Simulation summary

Pd3Au5 (Cmmm)
functional: r2SCAN
energy above the ground-state hull: 10 meV per atom
atomization energy per atom: 3.77 eV atom⁻¹
DOS at the Fermi level: 0.33 per eV per atom
bare Sommerfeld coefficient: 6.24 mJ/(mol K²)
calculated density: 16.42 g/cc
spin-orbit-corrected formation energy per atom: -0.106 eV atom⁻¹

rhombohedral RhF3 (R-3c, No. 167)
functional: r2SCAN
heat capacity at 50 K and constant volume: 10.4 J/(mol K)
heat capacity at 100 K and constant volume: 32.0 J/(mol K)
heat capacity at 200 K and constant volume: 62.8 J/(mol K)
heat capacity at 298 K and constant volume: 78.4 J/(mol K)
heat capacity at 600 K and constant volume: 93.6 J/(mol K)
heat capacity at 1000 K and constant volume: 97.6 J/(mol K)